Simulation summary

* SrCr2F6 (C2/m), at 300 K: r2SCAN+U lattice thermal conductivity (a) 1.4 W/(m K), lattice thermal conductivity (b) 1.9 W/(m K), lattice thermal conductivity (c) 1.7 W/(m K)